{"compound": "BaPuO4(OH)·H2O", "space_group": "P-1", "method": "DFT (r2SCAN)", "E_hull [meV atom⁻¹]": 6, "E_coh [eV atom⁻¹]": 4.74, "D_calc [g/cm³]": 5.60, "formation enthalpy with spin-orbit coupling [eV atom⁻¹]": -2.118}
{"compound": "TlUBr5", "space_group": "C2/c", "method": "r²SCAN+U", "E_hull [meV atom⁻¹]": 42, "D_calc [g/cm³]": 5.05}
{"compound": "TiTa(PO4)3", "space_group": "R3c", "method": "DFT (r2SCAN)", "E_hull [meV atom⁻¹]": 0.0, "E_coh [eV atom⁻¹]": 6.10, "D_calc [g/cm³]": 3.61, "formation enthalpy with spin-orbit coupling [eV atom⁻¹]": -2.755}
{"compound": "Na6(SO4)2IF", "space_group": "Fm-3m", "method": "DFT (r2SCAN)", "E_hull [meV atom⁻¹]": 16, "E_coh [eV atom⁻¹]": 4.08, "D_calc [g/cm³]": 2.95, "formation enthalpy with spin-orbit coupling [eV atom⁻¹]": -2.010}
{"compound": "Mg2CdPuO6", "space_group": "R3", "method": "DFT (r2SCAN)", "E_hull [meV atom⁻¹]": 50, "E_coh [eV atom⁻¹]": 4.95, "D_calc [g/cm³]": 6.83, "formation enthalpy with spin-orbit coupling [eV atom⁻¹]": -2.502}
{"compound": "SnF3", "space_group": "P42/mcm", "method": "DFT (r2SCAN)", "E_hull [meV atom⁻¹]": 25, "E_coh [eV atom⁻¹]": 4.05, "D_calc [g/cm³]": 4.96, "formation enthalpy with spin-orbit coupling [eV atom⁻¹]": -2.571}
{"compound": "alpha-zinc diphosphide", "space_group": "P43212", "method": "DFT (r2SCAN)", "E_hull [meV atom⁻¹]": 0.0, "E_coh [eV atom⁻¹]": 3.08, "D_calc [g/cm³]": 3.59, "observed": "density 3.51 g/cm³ (tetragonal)"}
{"compound": "AgBiO2", "space_group": "P21/m", "method": "r²SCAN+rVV10", "E_hull [meV atom⁻¹]": 26, "E_coh [eV atom⁻¹]": 3.73, "D_calc [g/cm³]": 8.34, "formation enthalpy with spin-orbit coupling [eV atom⁻¹]": -0.772}
{"compound": "LiCa7Ge3H3", "space_group": "Pnma", "method": "DFT (r2SCAN)", "E_hull [meV atom⁻¹]": 0.0, "E_coh [eV atom⁻¹]": 3.17, "D_calc [g/cm³]": 2.87}
{"compound": "TaVBr6", "space_group": "P-31m", "method": "r²SCAN+U+rVV10", "E_hull [meV atom⁻¹]": 39, "D_calc [g/cm³]": 5.15, "formation enthalpy with spin-orbit coupling [eV atom⁻¹]": -1.064}
{"compound": "Sr8AsP3Br4", "space_group": "R-3m", "method": "r²SCAN+rVV10", "E_hull [meV atom⁻¹]": 1, "E_coh [eV atom⁻¹]": 4.03, "D_calc [g/cm³]": 3.90}
{"compound": "Hf(HPO4)2·H2O", "space_group": "P21/c", "method": "r²SCAN+rVV10", "E_hull [meV atom⁻¹]": 0.0, "E_coh [eV atom⁻¹]": 5.28, "D_calc [g/cm³]": 3.80, "formation enthalpy with spin-orbit coupling [eV atom⁻¹]": -2.228}
{"compound": "MgTiN2", "space_group": "Pnma", "method": "DFT (r2SCAN)", "E_hull [meV atom⁻¹]": 36, "E_coh [eV atom⁻¹]": 5.52, "D_calc [g/cm³]": 3.64}
{"compound": "Ga2VBr8", "space_group": "C2/m", "method": "r²SCAN+U+rVV10", "E_hull [meV atom⁻¹]": 0.0, "D_calc [g/cm³]": 4.15}
{"compound": "RaSr2Sb2", "space_group": "P-3m1", "method": "r²SCAN+rVV10", "E_hull [meV atom⁻¹]": 0.0, "E_coh [eV atom⁻¹]": 3.46, "D_calc [g/cm³]": 4.89, "formation enthalpy with spin-orbit coupling [eV atom⁻¹]": -1.226}
{"compound": "Rb2AsOF5", "space_group": "I4mm", "method": "DFT (r2SCAN)", "E_hull [meV atom⁻¹]": 0.0, "E_coh [eV atom⁻¹]": 3.84, "D_calc [g/cm³]": 3.78}
{"compound": "Cs3BaCa2Cl9", "space_group": "P-3m1", "method": "r²SCAN+rVV10", "E_hull [meV atom⁻¹]": 45, "E_coh [eV atom⁻¹]": 4.05, "D_calc [g/cm³]": 3.03}
{"compound": "Mn4SnH2Si4B2O18", "space_group": "P-1", "method": "r²SCAN+U", "E_hull [meV atom⁻¹]": 0.0, "D_calc [g/cm³]": 3.71, "formation enthalpy with spin-orbit coupling [eV atom⁻¹]": -2.500}
{"compound": "C10H12N2O5S", "space_group": "P21", "method": "r²SCAN+rVV10", "E_hull [meV atom⁻¹]": 198, "E_coh [eV atom⁻¹]": 4.80, "D_calc [g/cm³]": 1.59}
{"compound": "CuZnP2O7", "space_group": "P-1", "method": "DFT (r2SCAN)", "E_hull [meV atom⁻¹]": 0.0, "E_coh [eV atom⁻¹]": 4.91, "D_calc [g/cm³]": 4.23}
{"compound": "InGeTe3", "space_group": "P-31m", "method": "r²SCAN+rVV10", "E_hull [meV atom⁻¹]": 0.0, "E_coh [eV atom⁻¹]": 3.11, "D_calc [g/cm³]": 5.94, "formation enthalpy with spin-orbit coupling [eV atom⁻¹]": -0.262}
{"compound": "K3Bi5Cu2S10", "space_group": "Pnnm", "method": "r²SCAN+rVV10", "E_hull [meV atom⁻¹]": 4, "E_coh [eV atom⁻¹]": 3.44, "D_calc [g/cm³]": 5.33, "formation enthalpy with spin-orbit coupling [eV atom⁻¹]": -0.633}
{"compound": "Sr2BiAlO6", "space_group": "I4/m", "method": "DFT (r2SCAN)", "E_hull [meV atom⁻¹]": 23, "E_coh [eV atom⁻¹]": 5.13, "D_calc [g/cm³]": 6.73, "formation enthalpy with spin-orbit coupling [eV atom⁻¹]": -2.436}
{"compound": "Na2HoSbS4", "space_group": "P2/m", "method": "DFT (r2SCAN)", "remark": "4f levels left out", "E_hull [meV atom⁻¹]": 29, "D_calc [g/cm³]": 4.24, "formation enthalpy with spin-orbit coupling [eV atom⁻¹]": -1.445}